CuZn2MnSe4 in I-42m by r2SCAN meta-GGA -> d(log moment)/d(log volume) 0.47, bulk modulus −V(∂P/∂V) 62.9 GPa
Hf2PtSe3Te3 in Cm, -3% uniaxial strain along [010] by rVV10 -> lowest zone-centre optic mode frequency (negative when imaginary) 40.21 cm-1
Rb2GeSi3O9 in P6_3/m by r2SCAN meta-GGA -> average partial charge on rubidium by Bader partitioning 0.88 e, average partial charge on germanium by Bader partitioning 2.70 e, average partial charge on silicon by Bader partitioning 3.33 e, average partial charge on oxygen by Bader partitioning -1.60 e
SrNiIn5 in P4/mmm by r2SCAN meta-GGA -> plasma frequency 5.45 eV, RMS Fermi velocity 8.59 ×10⁵ m/s, ρλ 15.1 ×10⁻¹⁶ Ω m², minimum plasma frequency 4.83 eV, largest intraband plasma frequency 5.74 eV, resistivity–mean free path product along the best axis 13.7 ×10⁻¹⁶ Ω m²